HSE06+D3 run on InSbSe₃ [P3m1], two-dimensional structure, 3-layer (remark: doubtful) finished: VBM depth below vacuum = 4.70 eV
DFT-r2SCAN run on Ba2Ru2O7 [Fd-3m] finished: atomic volume = 14.0 A^3/atom